Simulation summary

crystal & space group & case & functional & coefficient of the T-linear term in the electronic heat capacity [mJ/(mol K²)] \\
\hline
rhombohedral NiTeS2(11-20) surface & #166 & 5.1 Å film & PBEsol+DMFT & 9.304 \\